## Sc6P2Se3S in C2/m
r2SCAN results
real part ε_1 of the complex permittivity for 633 nm light: 1.4
optical dielectric constant (imaginary part, 633 nm): 4.3

## SrCu6Al6 in Immm
r2SCAN results
computed energy band gap: 0.00 eV

## C6H8BrN3O2 in P21/c
r2SCAN+rVV10 results
Br-site V_zz: 69.7 ×10²¹ V/m²
asymmetry parameter η of the Br EFG tensor: 0.05
modulus of the bromine nuclear quadrupole coupling e²Qq/h: 520 MHz
highest ν_NQR(Br): 260 MHz

## Y3CoIn3Sn2 in P-62m
r2SCAN results
Y-site V_zz: 0.91 ×10²¹ V/m²
asymmetry parameter η of the Y EFG tensor: 0.22
Co-site V_zz: 6.24 ×10²¹ V/m²
asymmetry parameter η of the Co EFG tensor: 0.00
modulus of the cobalt nuclear quadrupole coupling e²Qq/h: 63.4 MHz
highest ν_NQR(Co): 13.6 MHz

## ThFe3Co2 in P6/mmm
r2SCAN+rVV10 results
magnetization M: 1.68 μB/atom

## CsCuS4 in P212121, at 300 K
r2SCAN+rVV10 results
median mean free path of heat-carrying phonons: 8.8 nm
v_median of heat-carrying phonons: 1.4 km/s
median τ of heat-carrying phonons: 6.8 ps

## tetragonal Mo5Si3(100)/cubic PbS(100)
r2SCAN+rVV10 results
remark: this method failed a lab check: work of separation
work of separation W_sep: 1.95 J m⁻²

## NaGdSe2(0001) surface in R-3m, half a layer of Na termination above Se, from the bulk band edges
HSE06 results
surface IP: 3.76 eV

## LaBi2IO8 in Cmmm
r2SCAN shifted to the HSE06 gap results
computed onset–gap separation (E_onset − E_gap): 0.52 eV
absorption threshold for vertical transitions at α = 10 μm⁻¹: 3.55 eV
α_dir(589 nm): 0.00 per μm
maximum theoretical PV efficiency for a 0.5-micrometer-thick absorber (direct absorption only): 8.2 %

## MgCd3O4 in P-43m, point defect V_Mg
r2SCAN with HSE06 band edges results
remark: further charges may be stable
0–0 transition energy for electron capture starting from charge state +2: 0.94 eV
classical barrier for nonradiative electron capture in the +2 charge state: 0.00 eV

## In2S2Te in I41md
PBEsol results
lowest ω_opt(Γ) (< 0 if imaginary): 30.98 cm^-1
mean high-frequency relative permittivity: 6.102
orientation-averaged phonon thermal conductivity at 300 K: 0.994 W/m-K
lattice thermal conductivity perpendicular to the c axis at 300 K: 0.993 W/m-K
lattice thermal conductivity parallel to c (300 K): 0.996 W/m-K
orientation-averaged phonon thermal conductivity at 300 K for isotopically pure material: 0.997 W/m-K

## WOBr4 in I4, point defect S_Br
HSE06 results
remark: further charges may be stable
charge-state transition level (+/3+) referenced to the VBM: 0.19 eV
charge-state transition level (+/3+) under the CBM: 1.61 eV
charge-state transition level (−/+) referenced to the VBM: 1.23 eV
charge-state transition level (−/+) under the CBM: 0.57 eV

## Bi2ScAlO6 in R3, +1.5% biaxial strain in the (0001) plane
PET-OMAD-S (machine-learned potential) results
energy difference ΔE with respect to the unstrained lattice: 5.192 meV/atom
mean in-plane normal stress in the tension-positive convention: 4.529 GPa

## Zr5FeSb3 in P63/mcm
r2SCAN results
shear elastic modulus: 68.5 GPa
modulus of elasticity in tension: 173 GPa
transverse contraction ratio: 0.26
D_calc: 7.76 g/cm3
bulk modulus: 120 GPa
universal anisotropy index (5G_V/G_R + K_V/K_R − 6): 0.11

## C15H16N2O4S in P-1
r2SCAN+rVV10 results
average Bader volume per C atom: 8.7 Å³
average Bader volume per H atom: 6.2 Å³
average Bader volume per O atom: 16.4 Å³
average Bader volume per N atom: 11.3 Å³
average Bader volume per S atom: 30.2 Å³

## NiSbSn in R-3m
PBEsol+DMFT results
maximum long-time d-shell magnetic moment in the paramagnetic phase: 0.056 Bohr magnetons
largest instantaneous d-shell moment m_inst: 0.959 Bohr magnetons
mass enhancement m*/m: 1.143

## RbAgCd2 in R3m
r2SCAN results
phonon-limited resistivity at 300 K along the most conductive direction (r2SCAN, with any spin-orbit correction): 12.59 μΩ-cm

## MoNiPdPt in P4mm
r2SCAN results
Mo-site V_zz: 2.83 ×10²¹ V/m²
asymmetry parameter η of the Mo EFG tensor: 0.00
modulus of the molybdenum nuclear quadrupole coupling e²Qq/h: 1.51 MHz
highest ν_NQR(Mo): 0.452 MHz
Ni-site V_zz: 1.14 ×10²¹ V/m²
asymmetry parameter η of the Ni EFG tensor: 0.00

## BaV3O8 in P-1
r2SCAN+U results
rms displacement of O along the a axis at 298 K: 0.101 Å
u_rms(O) along b at 298 K: 0.101 Å
root mean square atomic displacement (O, ∥ c, 298 K): 0.117 Å

## filled skutterudite ThOs4P12
r2SCAN results
phosphorus 3p occupation number per atom: 3.4
occupied P 3p band center relative to the valence band maximum: -4.63 eV

## amorphous Sn65Ga35 oxide
r2SCAN+rVV10 results
remark: a learned potential made the glass
minimum thermal conductivity κ_min at 300 K from the Cahill model: 1.0 W/m-K
high-temperature amorphous limit of thermal conductivity (Cahill–Pohl): 1.2 W/m-K
longitudinal sound speed c_L: 5.42 km/s
transverse sound velocity: 2.83 km/s

## CaAlGe in P63/mmc
r2SCAN results
real part ε_1 of the complex permittivity for 633 nm light: 11
optical dielectric constant (imaginary part, 633 nm): 18

## Fe2CoNi3(100) surface in Cmmm, 6.9 Å film
r2SCAN results
nearest-neighbor distance averaged over all atoms: 2.437 Å
z_max − z_min of the slab's atomic positions: 5.258 Å
minimum distance between any two atoms: 2.428 Å

## Sr2Bi2O2Se3 in C2/m, point defect H_i, in the growth that favours it most
r2SCAN with HSE06 band edges results
formation energy (E_F = E_g/2): 0.82 eV

## Ag2Al2SeS3 in C2, at 300 K
r2SCAN results
κ_L,a: 0.90 W/m-K
LTC along the b-axis: 0.82 W/m-K
κ_ph ∥ c: 0.93 W/m-K

## AgC2S2O6F6 in P-1
r2SCAN+D3(BJ) results
computed energy band gap: 0.00 eV

## LaMg2Bi2 in Cmcm
r2SCAN+rVV10 results
interband ε_2 at 0.5 eV: 37
interband ε_2 at 0.75 eV: 28
interband ε_2 at 1 eV: 20
interband ε_2 at 1.25 eV: 18
interband ε_2 at 1.5 eV: 19
interband ε_2 at 2 eV: 24

## SnSiP3 in Pnma, p-type conduction
HSE06 + spin-orbit coupling results
thermoelectric power (TEP) at 300 K with doping of 1e+18 per cubic centimetre: 0 μV/K
thermoelectric power (TEP) at 300 K with doping of 1e+19 per cubic centimetre: 0 μV/K
thermoelectric power (TEP) at 300 K with doping of 1e+20 per cubic centimetre: 0 μV/K
thermoelectric power (TEP) at 300 K with doping of 1e+21 per cubic centimetre: -2 μV/K

## CaPd2Al3 in P6/mmm
r2SCAN results
CIELAB lightness L*: 83
CIELAB a* (+ red, − green): 3
color parameter b*: 11
C* value in CIELAB color space: 12

## BiTlF6 in Fm-3m, +2.4% uniaxial strain along [001]
HSE06 results
D_calc: 4.988 g/cm3
nearest-neighbor distance averaged over all atoms: 2.185 Å
shortest F nearest-neighbour distance: 2.157 Å
longest center-to-vertex distance in the F coordination polyhedron: 2.299 Å
average Poisson strain: -0.231 %

## CoGa35N36 in P3m1
r2SCAN results
magnetization M: 0.00 μB/atom

## SmMg2H7 in P41212
r2SCAN results
remark: signs depend on the cell's orientation
d14: -0.6 pC/N